We ran DFT (r2SCAN) on amorphous silicon zirconium zinc oxide (Si0.66Zr0.23Zn0.11O1.89) (remark: a learned potential made the glass) and found that its total dielectric constant (electronic + ionic) is 6.991.

We ran DFT (r2SCAN) on amorphous As46Se29S20Te5 (remark: a learned potential made the glass) and found that its total dielectric constant (electronic + ionic) is 11.7.